{"formula": "PdRuZrSc", "sg": "F-43m", "xc": "r2SCAN", "permittivity at 633 nm (ε1)": -0.99, "permittivity at 633 nm (ε2)": 13}
{"formula": "Au4Pt2La3", "sg": "C2/m", "xc": "r2SCAN", "permittivity at 633 nm (ε1)": 0.08, "permittivity at 633 nm (ε2)": 10}
{"formula": "Ho3Ir", "sg": "Pnma", "xc": "r2SCAN", "permittivity at 633 nm (ε1)": -1.2, "permittivity at 633 nm (ε2)": 18}
{"formula": "Sn2Rh", "sg": "I4/mcm", "xc": "r2SCAN", "permittivity at 633 nm (ε1)": -1.1, "permittivity at 633 nm (ε2)": 22}
{"formula": "Ta2Zr3Ge3", "sg": "P63/mcm", "xc": "r2SCAN", "permittivity at 633 nm (ε1)": 3.8, "permittivity at 633 nm (ε2)": 24}
{"formula": "CaAg2Sn", "sg": "Fm-3m", "xc": "r2SCAN", "permittivity at 633 nm (ε1)": -0.35, "permittivity at 633 nm (ε2)": 36}
{"formula": "CaY4Ag5", "sg": "P4/mmm", "xc": "r2SCAN", "permittivity at 633 nm (ε1)": -4.4, "permittivity at 633 nm (ε2)": 5.4}
{"formula": "In4Rh4Y3", "sg": "Immm", "xc": "r2SCAN", "permittivity at 633 nm (ε1)": -4.5, "permittivity at 633 nm (ε2)": 21}
{"formula": "PdMg3Y4", "sg": "P4/mmm", "xc": "r2SCAN", "permittivity at 633 nm (ε1)": -3.0, "permittivity at 633 nm (ε2)": 14}
{"formula": "ZrSiSb", "sg": "P4/nmm", "xc": "r2SCAN", "permittivity at 633 nm (ε1)": 15, "permittivity at 633 nm (ε2)": 15}
{"formula": "Ge5Te6", "sg": "C2/m", "xc": "r²SCAN+rVV10", "permittivity at 633 nm (ε1)": -5.5, "permittivity at 633 nm (ε2)": 37}
{"formula": "InZn10Mg", "sg": "Pmmm", "xc": "r2SCAN", "permittivity at 633 nm (ε1)": -28, "permittivity at 633 nm (ε2)": 26}